Simulation summary

| Compound | Space group | Case | Theory | Remark | Result | measured |
|---|---|---|---|---|---|---|
| Ca2PaPuO8 | Cmmm, orthorhombic | - | r2SCAN | - | energy above hull 68 meV/atom; cohesive energy 6.21 eV/atom; density 6.37 g/cm³; formation energy with spin-orbit coupling -3.224 eV/atom | - |
| Ca2In2S5 | P-3m1, trigonal | temp. 300 K | r²SCAN+rVV10 | - | median speed (heat carriers along the worst direction) 1.3 km/s; median lifetime (heat carriers along the worst direction) 67 ps | - |
| Mg3Pt12Sb | P4/mmm, tetragonal | - | r2SCAN | - | shear modulus 74.6 GPa; Young's modulus 200 GPa; Poisson ratio 0.34; density 17 g/cm³; hydrostatic bulk modulus 208 GPa; universal anisotropy index 0.34 | - |
| Ti2Ta4Nb | P-1, triclinic | - | r2SCAN | - | field gradient Vzz (Ti) -1.87 ×10²¹ V/m²; field gradient's asymmetry (Ti) 0.71; quadrupole coupling size (Ti) 11.2 MHz; highest NQR line (Ti) 2.26 MHz; field gradient Vzz (Nb) 2.87 ×10²¹ V/m²; field gradient's asymmetry (Nb) 0.61 | - |
| cadmoselite (CdSe) | - | - | r²SCAN0 | - | computed band gap 2.5 eV | band gap = 1.7 eV (bulk) |
| Fe2Ni5 | C2/c, monoclinic | (110) facet, film thickness 8.0 Å | r2SCAN | - | work function 4.5 eV | - |
| Cd2OS | I-42d | - | r2SCAN | - | electron Frohlich coupling 0.424; electron polaron binding 19 meV; electron polaron mass 0.12 m_e; hole Frohlich coupling 1.21; hole polaron binding 56 meV; mean longitudinal polar phonon 45 meV | - |
| TiRhP | Pnma, orthorhombic | - | r2SCAN | - | resistivity times mean free path along worst axis 110 ×10⁻¹⁶ Ω m² | - |
| LaScPt2Zn | I-4m2, tetragonal | +3% (001) biaxial strain, out-of-plane dimension fixed | rMS-RPBEl | - | density of states within about 0.2 eV of the Fermi level 0.733 states/eV per atom; energy relative to the unstrained cell 22.15 meV/atom; mean in-plane stress, positive in tension 5.402 GPa | - |
| TiTa3 | Pm-3n | spin-orbit: if heavy | Eliashberg theory (on r²SCAN's linear response, with PBEsol's spin-orbit correction) | - | coherence length without defects 42 nm; spread of the superconducting gap over the Fermi surface in r2SCAN, with any correction for spin-orbit coupling 42 %; product of λ and the phonons' mean square energy in r2SCAN, with any correction for spin-orbit coupling 166 meV² | - |
| a-Ge47Sb6Se27Te20 | - | - | r2SCAN | a learned potential made the glass | static dielectric constant 26.8 | - |
| largely disordered Cd3Ca on amorphous Al2O3 with 2 O/nm² between them | - | - | r2SCAN | a learned potential made the glass | work function of the parted electrode 3.455 eV; unrelaxed work of separation 2.550 J/m² | - |